Computed values

crystal & symmetry & functional & result \\
\hline
BaBeGe & P6$_{3}$/mmc, hexagonal & r²SCAN & unit cell volume 149.6 Å³; number of atoms in the cell 6; volume per atom 24.93 Å³ \\
Co$_{2}$Si$_{3}$TiZr$_{2}$ & Cmc2$_{1}$, orthorhombic & r2SCAN+rVV10 & unit cell volume (32 atoms) 469.9 Å³ \\
C$_{4}$GaTi$_{6}$ & Cmcm, orthorhombic & r²SCAN & unit cell volume (Z = 4) 525.8 Å³ \\
Bi$_{12}$Fe$_{4}$Pr & Immm, orthorhombic & GGA-PBE & unit-cell volume (Z = 2) 905.1 Å³ \\
Bi$_{2}$Ca$_{2}$O$_{2}$Sr$_{3}$ & P-4m2, tetragonal & HSE & volume of the conventional unit cell 243.5 Å³; number of formula units Z 1 \\
Ta2PtTe6 & C2/m & r2SCAN+rVV10 & unit cell volume 494.6 Å³; number of atoms in the cell 18 \\
Sn$_{2}$V$_{2}$Zn & Cmce, orthorhombic & r²SCAN & unit cell volume (40 atoms) 712.0 Å³ \\
manganese hexafluorozirconate & R-3, rhombohedral & GGA-PBEsol & unit cell volume (hexagonal axes) 414.0 Å³; number of atoms in the cell 24 \\
Au$_{2}$Nb$_{3}$Pt$_{3}$ & P4$_{2}$/n, tetragonal & r²SCAN & unit cell volume (32 atoms) 526.1 Å³; volume per atom 16.44 Å³ \\
CrMnO$_{7}$Zr & P-3, trigonal & r2SCAN+U+rVV10 & conventional cell volume (20 atoms) 247.0 Å³ \\
Cu$_{2}$O$_{3}$Rb & I4$_{1}$/amd, tetragonal & r²SCAN & cell volume V 346.3 Å³; number of formula units Z 4 \\
CsK2Au2 & I4/mmm & GGA-PBEsol & cell volume V 373.6 Å³; number of atoms in the cell 10 \\